Calculations on orthorhombic Co₅Ga₃Sn₂ [Cmcm] with r²SCAN yield a N(EF) with SOC of 0.58 per eV per atom.

Calculations on tetragonal TiNiIrZn [I4̄m2] with r²SCAN yield a Vzz at the Zn nucleus of -0.48 ×10²¹ V/m², an asymmetry parameter of the electric field gradient at Zn of 0.00, a Zn quadrupolar coupling magnitude of 1.42 MHz and a highest-frequency Zn NQR line of 0.427 MHz.

With vdW-DF-cx, we obtain for Ta substituting for Hf (9-fold site) in Hf3CuGa3 [C2/m] (1 in 18) a density of states within about 0.4 eV of the Fermi energy of 0.566 states/eV per atom.

Calculations on cubic SrCa₃O₄ [Pm3̄m] (biaxial ε∥ = +3%, (001) plane) with HSE yield a calculated Eg of 4.80 eV.

With r2SCAN shifted to the HSE06 gap, we obtain for rhombohedral AuGaO₂ [R3̄m] a refractive index n (λ → ∞) of 2.55, a high-frequency dielectric constant ε∞ of 6.50, a n(589 nm) of 2.75, a long-wavelength birefringence of 0.396, a birefringence at 589 nm of 0.573 and a direct absorption edge (α = 1 μm⁻¹) of 3.21 eV.

With r2SCAN+rVV10 with HSE06 band edges, we obtain for γ-Bi₂MoO₆(110) grown on zinc-blende BeTe(100), lattice match 2 an Ev(film) - Ev(substrate) of -2.78 eV and an Ec(film) - Ec(substrate) of -2.12 eV.

With r²SCAN, we obtain for orthorhombic yttrium metaborate [Ibam] a mh* (∥ c) of 1.1 m0, a hole effective mass along the a axis of 5.8 m0 and a hole effective mass along b of 6.7 m0.

Calculations on rhombohedral Cs₂Rb₂CdP₂ [R3̄m] with r2SCAN+rVV10 yield a bulk elastic modulus of 16 GPa.

With HSE, we obtain for a statistically disordered mixed crystal of Sc₀.₁₀₈Y₀.₈₉₂N [Fm3̄m] a calculated band-gap energy (incl. SOC) of 1.07 eV, a calculated direct band gap of 1.59 eV and a calculated bandgap bowing coefficient b of -0.12 eV.

With r²SCAN, we obtain for cubic WCr₄Al [F4̄3m] a bulk elastic modulus of 251 GPa.

With r²SCAN, we obtain for Zn on Zr's site in amorphous ZrO2 (mean over sites, Fermi level at the valence band's top, against hcp Zn and ω-Zr) (remark: the same calculation in HSE06 failed its lab check; a learned potential made the glass) a formation energy in charge state 0 of 8.77 eV, a formation energy in charge state -1 of 9.80 eV and a formation energy in charge state -2 of 10.54 eV.

With r²SCAN, we obtain for orthorhombic Zn₃In [Cmcm] a dNN(Zn–Zn) of 2.53 Å and a closest Zn–In contact distance of 2.85 Å.

Calculations on monoclinic C₉H₁₁AlN₂ [C2/m] with HSE yield a calculated Eg of 3.84 eV.

With r2SCAN+rVV10, we obtain for single-layer Bi₂Te₃ in contact with Ag(111) a work of separation without relaxation of 0.798 J/m², a vertical distance between the monolayer and the surface of 2.631 Å, a WF of the contact of 4.543 eV and a shift of the vacuum level caused by the 2D overlayer of -0.276 eV.

Calculations on monoclinic Mg₂Cd₂HgTe₅ [Cm] (biaxial ε∥ = +1%, (001) plane) with r²SCAN yield a volume per atom of 35.0 Å³/atom.

With r²SCAN, we obtain for tetragonal Ga₄Al [P4/mmm] an ε2 at 0.5 eV excluding the intraband (Drude) term of 98, an ε2 at 0.75 eV excluding the intraband (Drude) term of 89, an ε2 at 1 eV excluding the intraband (Drude) term of 68, an ε2 at 1.25 eV excluding the intraband (Drude) term of 50, an ε2 at 1.5 eV excluding the intraband (Drude) term of 43 and an ε2 at 2 eV excluding the intraband (Drude) term of 17.